compound, space group, functional, remark, result
RuPt, P4/nmm, LDA, -, conventional cell volume 55.38 Å³; number of formula units Z 2; volume per atom 13.84 Å³
ordered AlP0.6As0.4, R3m, GFN1-xTB (tight binding), -, "unit cell volume (hexagonal axes, 30 atoms) 643.7 Å³; volume per atom 21.46 Å³"
Cd2Al8Sb2AsP5Se2, Pm, PET-OMAD-S (machine-learned potential), -, unit-cell volume (20 atoms) 470.2 Å³
Ca2MgCo2, Immm, PET-OMat-S (machine-learned potential), -, unit cell volume (10 atoms) 207.5 Å³
manganese aluminum boride MAB phase, -, HISS, doubtful, unit cell volume 89.35 Å³; number of atoms in the cell 10
Cd2Hg2SeTe3, P3m1, r²SCAN, -, unit-cell volume 272.0 Å³; number of formula units Z 1; volume per atom 34.00 Å³
LiHg, P-6m2, PET-OMat-S (machine-learned potential), -, volume of the unit cell 41.27 Å³; number of atoms in the cell 2
Ag2AlSn, P4/mmm, LDA, -, unit cell volume 72.02 Å³; number of formula units Z 1